Calculated properties

According to r2SCANh, hexagonal InFeO₃ [P6₃/mmc] has a volume of the unit cell of 116.7 Å³ and a number of formula units Z of 2. At the DFT (PBEsol) level, orthorhombic intermetallic Hf₂Pt₃Ni₃ [Pmmm] shows a cell volume (Z = 1) of 113.3 Å³. According to LAK, trigonal Cd₂HgS₂Se [P3m1] has a unit cell volume of 169.4 Å³, a number of atoms in the cell of 6 and a volume per atom of 28.24 Å³. According to DFT (PBEsol), monoclinic SnMnCu₂SSe₃ [Cm] has a unit cell volume (Z = 2) of 351.5 Å³. According to r2SCAN meta-GGA, rhombohedral MgCd₃Cl₈ (magnesium cadmium chloride) [R3̄m] has a cell volume (hexagonal axes) of 918.4 Å³ and a number of formula units Z of 3. At the MACE-MPA-0 (machine-learned potential) level, rhombohedral Y₂Al₃N₅ (yttrium aluminum nitride) [R3̄m] shows a cell volume (hexagonal axes, 30 atoms) of 327.2 Å³. According to DFT-LDA, tetragonal KCsH₂F₄ [I422] has a unit cell volume (16 atoms) of 236.0 Å³. At the r2SCAN meta-GGA level, orthorhombic Ca₂Ni₂Ge (calcium nickel germanide) [Fdd2] shows a unit cell volume of 762.8 Å³ and a number of atoms in the cell of 40. At the PET-OMAD-S (machine-learned potential) level, cristobalite-type BAsO₄ shows a cell volume V (12 atoms) of 139.5 Å³. According to r2SCAN meta-GGA, CoAgSnGe2 [P2/c] has a unit-cell volume of 1406 Å³, a number of formula units Z of 16 and a volume per atom of 17.58 Å³. At the HSE12s level, Nb5Ir [P2/m] shows a unit-cell volume (Z = 1) of 101.8 Å³. At the PBE+U level, monoclinic V₇PbO₁₂ (vanadium lead oxide) [C2/m] shows a unit-cell volume (40 atoms) of 442.4 Å³. According to GFN1-xTB (tight binding), SnSiGe2 [Pm] has a volume of the conventional unit cell of 304.5 Å³ and a number of formula units Z of 3. At the r2SCAN meta-GGA level, orthorhombic intermetallic NiCu [Pmma] shows a volume of the conventional unit cell (4 atoms) of 43.56 Å³. According to DFT (PBEsol), orthorhombic intermetallic Au₃Ag [Pmmn] has a unit cell volume of 135.2 Å³ and a number of formula units Z of 2. At the MACE-MPA-0 (machine-learned potential) level, Sr4Ir2Pt2CN3 [Fmmm] shows a cell volume V (Z = 4) of 934.8 Å³. At the DFT (PBEsol) level, orthorhombic GdNi₄Ge (gadolinium nickel germanide) [Cmmm] shows a unit cell volume (12 atoms) of 163.5 Å³. At the HSE06 hybrid DFT level, Ba2MnZn2Sb2O2 [I4/mmm] shows a unit cell volume (18 atoms) of 391.6 Å³ and a volume per atom of 21.76 Å³. At the PET-OMat-S (machine-learned potential) level, MoPt2Cd [P4/mmm] shows a unit-cell volume (4 atoms) of 65.92 Å³. At the DFT (PBEsol) level, cubic intermetallic Ni₃PtAl₄ [Im3̄m] shows a volume of the conventional unit cell (Z = 2) of 199.9 Å³. According to r2SCAN+rVV10, monoclinic RbNCl [P2₁/c] has a volume of the conventional unit cell (Z = 4) of 413.9 Å³. According to LAK, rock-salt RbH has a unit cell volume (8 atoms) of 211.1 Å³ and a volume per atom of 26.39 Å³. According to DFT (PBEsol), orthorhombic HfCdAg₂SSe₃ [Amm2] has a unit cell volume (32 atoms) of 834.3 Å³. At the revPBE+D3 level, cubic Y₃Ga₅O₁₂ (yttrium gallium oxide) [Ia3̄d] shows a unit cell volume (Z = 8) of 1880 Å³.